Computed values

Task: estimate the HSE result for Rb₃PdH₅ (space group P4/mbm, no. 127).
Answer: calculated energy band gap 3.80 eV

Q: What does r²SCAN give for Sr₃EuIrO₆ (space group R-3c, no. 167)?
A: The Bader volume averaged over Sr sites is 16.3 Å³, the Bader volume averaged over Eu sites is 16.2 Å³, the Bader volume averaged over Ir sites is 12.6 Å³ and the Bader volume averaged over O sites is 13.7 Å³.

Task: estimate the r2SCAN+rVV10 result for rhombohedral BS.
Answer: atomic volume 13.7 Å³/atom

Task: estimate the r²SCAN result for LaGe₂ (space group Cmmm, no. 65).
Answer: optical dielectric constant (real part, 633 nm) -1.5 and imaginary permittivity ε″ at 633 nm 14